With RPBE, we obtain for a (001) slab of monoclinic Lu6Y6Ni2CuGa3Ge6 (space group P2_1/m) an adsorption energy of intact N2 (RPBE) of -1.33 eV.